Crystal & Symmetry & Case & Theory & Remark & Result \\
\hline
Hf2ZrS2Se4 & C2/m & sheet, 1 layer & MACE-MPA-0+D3(BJ) (machine-learned potential) & - & cleavage energy E_cl 0.4 J/m2 \\
BaMg2PtSi & No. 107 & - & DFT-r2SCAN & - & DOS at the Fermi level (SOC included) 0.38 per eV per atom \\
GaLa2Rh3 & No. 166 & - & DFT-r2SCAN & metallic, and in good metals electrons carry most of the heat & Pugh's ratio B/G 2.92; v_l 4.29 km s⁻¹; transverse sound velocity 2.08 km s⁻¹; average speed of sound 2.34 km s⁻¹; Debye temp. 261 K; κ_ph,min 0.66 W/mK \\
Li4HfIrO6 & C2 & - & DFT-r2SCAN & - & hole eff. mass (4° from [10−1]) 2.9 mₑ; hole eff. mass (4° from [101]) 4.5 mₑ; b-axis hole mass m_h,b 9.4 mₑ \\
ClF2GeK & No. 11 & - & DFT-r2SCAN & - & shortest Ge–F bond length 1.83 Å; shortest Ge–Cl bond length 2.40 Å; shortest K–F bond length 2.72 Å \\
single-layer PtSe2 contacted by Pb(110) & - & - & r2SCAN+rVV10 & - & unrelaxed work of separation W_sep 0.528 J/m2; interlayer spacing at the contact 2.821 Å; contact work function 3.749 eV \\
CaIn3Y5 & No. 193 & - & DFT-r2SCAN & - & PDOS(E_F) of calcium 3d orbitals per eV per atom of Ca 0.13; PDOS(E_F) of yttrium 4d orbitals per eV per atom of Y 0.56; PDOS(E_F) of indium 5s orbitals per eV per atom of In 0.004; PDOS(E_F) of indium 5p orbitals per eV per atom of In 0.13 \\
Ca2Mn2O7 & No. 2 & - & r2SCAN+U shifted to the HSE06 gap & - & refractive index (589 nm, 22° from c) 2.16; index of refraction at 12° to the b-axis for a wavelength of 589 nm 2.21; 589 nm refractive index along an indicatrix axis inclined at 43° to a 2.23 \\
NbO8RhSr4 & No. 65 & - & DFT-r2SCAN & - & electron effective mass 0.42 mₑ \\
Cu2Ti & No. 191 & - & DFT-r2SCAN & - & E_f -0.1 eV/atom \\
Ga2Rb2SeTe3 & No. 5 & - & DFT-r2SCAN & - & softest optical mode frequency at q = 0 (negative if unstable) 31.91 cm-1; relative permittivity ε_r (electronic contribution, averaged over directions) 5.754; direction-averaged n(0) 2.399 \\
Ag2MgSnTe4 & No. 121 & - & HSEsol & - & calculated minimum direct energy gap 0.733 eV \\
AlAsO4 & P3121 & - & DFT-r2SCAN & - & hole Fröhlich polaron binding energy 574 meV; electron polaron binding energy (Fröhlich model) 142 meV \\
NbNi4Pt & No. 216 & - & DFT-r2SCAN & - & principal EFG component V_zz at the Nb site 0.00 ×10²¹ V/m²; principal EFG component V_zz at the Ni site -0.54 ×10²¹ V/m²; asymmetry parameter of the electric field gradient at Ni 0.00; magnitude of e²qQ/h at the Ni site 2.11 MHz; highest pure quadrupole resonance frequency of nickel 1.06 MHz; principal EFG component V_zz at the Pt site 0.00 ×10²¹ V/m² \\
BaF6Os & No. 148 & - & DFT-r2SCAN & - & magnetization M 0.2 μB/atom \\
Nb11Os & No. 71 & - & HISS & - & calculated band gap 0.0 eV \\